DFT results

Crystal	Symmetry	Theory	Remark	Result
V<sub>2</sub>GeSiAs<sub>2</sub>	P-4m2, no. 115	revTPSS	-	cell volume V 86.70 Å³; number of formula units Z 1
cesium iron oxide Cs<sub>3</sub>FeO<sub>3</sub>	P6<sub>3</sub>/m, no. 176	r2SCAN+rVV10	-	cell volume V 366.1 Å³; number of formula units Z 2
YSn intermetallic	Cmcm, no. 63	PBEsol	-	volume of the unit cell (Z = 4) 212.7 Å³
CdSn2S3	Imm2	r2SCAN+rVV10	-	volume of the conventional unit cell (12 atoms) 300.4 Å³; volume per atom 25.03 Å³
2H-ScCuO<sub>2</sub>	-	AM05	-	unit cell volume 101.3 Å³; number of formula units Z 2; volume per atom 12.66 Å³
uranium ruthenium silicide URuSi	Pnma, no. 62	r2SCAN	-	cell volume (Z = 4) 206.2 Å³; volume per atom 17.18 Å³
rutile VO2	P42/mnm	PET-OMat-S (machine-learned potential)	doubtful: it relaxed to a cell whose proportions differ from the given one's by over 8%	volume of the conventional unit cell 61.82 Å³; number of formula units Z 2; volume per atom 10.30 Å³
Hf<sub>3</sub>Ru<sub>2</sub>Pd intermetallic	P4/mmm, no. 123	r2SCAN	-	unit cell volume (6 atoms) 103.8 Å³; volume per atom 17.29 Å³